Calculated properties

Q: What does r²SCAN+U give for MnSnTeO6 [P321, #150]?
A: The vibrational free energy (50 K) is 71 meV/atom, the vibrational free energy (100 K) is 70 meV/atom, the vibrational free energy (200 K) is 62 meV/atom, the vibrational free energy (298 K) is 47 meV/atom, the vibrational free energy (600 K) is -33 meV/atom and the vibrational free energy (1000 K) is -195 meV/atom.